{"compound": "NaAgTe", "space_group": "#67", "method": "GGA-PBEsol", "calculated density [g/cm^3]": 4.676, "average nearest-neighbor distance ⟨dNN⟩ [angstrom]": 2.799, "unit-cell edge length a [angstrom]": 7.795, "unit-cell parameter b [angstrom]": 9.478, "average distance from the Te site to its 2 nearest neighbors [angstrom]": 2.622}
{"compound": "a-Bi-Si-Ti-O (cation ratio Bi:Si:Ti = 62:25:13)", "method": "r²SCAN+rVV10", "remark": "a learned potential made the glass", "mass density (ρ) [g/cm^3]": 6.814, "elastic modulus (E) [GPa]": 59.361, "average cation coordination number": 5.041, "bond length (mean) [angstrom]": 2.117, "energy of formation ΔEf [eV per atom]": -2.072}
{"compound": "NbFePd6", "space_group": "#123", "method": "r²SCAN", "calculated density [g/cm^3]": 11}
{"compound": "Ti2Mn2RhIrAl2", "space_group": "#115", "method": "r²SCAN", "calculated density [g/cm^3]": 8.33}
{"compound": "TlYNbO2", "space_group": "#143", "method": "r²SCAN", "calculated density [g/cm^3]": 7.55, "formation energy ΔEcp relative to the most competing phases [meV atom⁻¹]": 186, "energy of cohesion [eV per atom]": 5.86, "N(EF) [per eV per atom]": 0.26}
{"compound": "Ti0.68Nb0.18Al0.14O2.02 glass", "method": "r²SCAN+rVV10", "remark": "a learned potential made the glass", "mass density (ρ) [g/cm^3]": 4.05}
{"compound": "As46Te54 glass", "method": "r²SCAN+rVV10", "mass density (ρ) [g/cm^3]": 5.352, "mean coordination number": 2.530, "bond length (mean) [angstrom]": 2.640, "energy of formation ΔEf [eV per atom]": 0.116}
{"compound": "Sr7Bi23O40", "space_group": "#12", "method": "r²SCAN+rVV10", "calculated density [g/cm^3]": 7.82, "formation energy ΔEcp relative to the most competing phases [meV atom⁻¹]": 82, "energy of cohesion [eV per atom]": 4.29, "N(EF) [per eV per atom]": 0.12}